TiTa3Nb (C2/m); DFT-r2SCAN; cell volume V: 356.4 Å³; number of formula units Z: 4
KSb (P21/c); HSE06+D3; cell volume (16 atoms): 560.3 Å³
Bi2ZnS4 (C2/m); DFT-r2SCAN; unit-cell volume (Z = 4): 666.4 Å³
Fe3PtB2 (Fmm2); DFT-PBEsol; cell volume V: 231.7 Å³; number of formula units Z: 4; volume per atom: 9.652 Å³
MoSSe (P-3m1); GFN1-xTB (tight binding) (remark: doubtful: it relaxed to a cell whose proportions differ from the given one's by over 8%); unit cell volume (6 atoms): 114.8 Å³
CuHg2AlSe4 (I-4); r2SCAN+D3(BJ)-ATM; unit-cell volume (16 atoms): 398.6 Å³
pyrite-type NiSe2 (Pa-3); revPBE; cell volume V: 215.4 Å³; number of formula units Z: 4
WZrTi2Si8 (Amm2); DFT-r2SCAN; cell volume V (Z = 2): 353.4 Å³; volume per atom: 14.73 Å³